DFT results

- breithauptite (NiSb): DFT (PBEsol) unit-cell volume (Z = 2) 67.37 Å³
- Y2SiO5 (Pnma): DFT (PBEsol) unit-cell volume (32 atoms) 473.5 Å³, volume per atom 14.80 Å³
- Mg1 Rh3 Ti2 (P4/mmm): HISS unit-cell volume (Z = 1) 87.60 Å³
- Cl1 F1 Sn1 (P2₁2₁2₁): r²SCAN+rVV10 unit-cell volume 253.1 Å³, number of formula units Z 4
- ZrPt (P63/mmc): r2SCAN meta-GGA unit-cell volume (Z = 2) 82.04 Å³
- Ca2 Cu1 In1 (Pmmn): r2SCAN meta-GGA unit-cell volume (Z = 20) 2098 Å³
- S3 Sb4 Se3 (Pmn2₁): PBE+D3(BJ) unit-cell volume 500.5 Å³, number of formula units Z 2
- Cs3NaZr2Te3I6 (P63/mmc): r²SCAN+rVV10 unit-cell volume (Z = 2) 1240 Å³, volume per atom 41.32 Å³
- Mo1 Ru2 Si6 (I4/mmm): MACE-MPA-0 (machine-learned potential) unit-cell volume (18 atoms) 236.8 Å³
- Cu1 Ga1 P1 Pd4 (P4/mmm): PET-OMat-S (machine-learned potential) unit-cell volume (7 atoms) 103.1 Å³
- Mg2Al3In3 (C222): r²SCAN+rVV10+SOC unit-cell volume 327.4 Å³, number of formula units Z 2
- Ca2 Sn1 Zn3 (Fmmm): r2SCAN meta-GGA unit-cell volume (48 atoms) 1082 Å³
- Al4 As3 Bi3 In2 (P3m1): r2SCAN meta-GGA unit-cell volume (Z = 1) 350.6 Å³
- NaCaP (P-62m): DFT (PBEsol) unit-cell volume (Z = 3) 200.0 Å³
- Co2 Pd1 Si6 (P3̄m1): DFT (PBEsol) unit-cell volume 121.4 Å³, number of atoms in the cell 9
- α-CsPbCl₃: PET-OMAD-S (machine-learned potential) unit-cell volume (5 atoms) 177.2 Å³